According to r2SCAN with HSE06's shift, amorphous Ge25As20In14Se41 (remark: a learned potential made the glass) has a refractive index at 1550 nm of 3.769.